Computed values

Ti4Mn4AlH2 [No. 63], double counting: fixed, bands: r2scan, kelvin: 600 by r2SCAN+DMFT at 600 K with a fixed double counting => magnetic-ion PDOS normalized to the total DOS at the poorer DMFT gap edge (0 when the gap is absent or determined by a wide band) 0.00 %
VCr3Al2 [No. 164], double counting: fixed, bands: r2scan, kelvin: 600 by r2SCAN+DMFT at 600 K with a fixed double counting => magnetic-ion PDOS normalized to the total DOS at the poorer DMFT gap edge (0 when the gap is absent or determined by a wide band) 0.00 %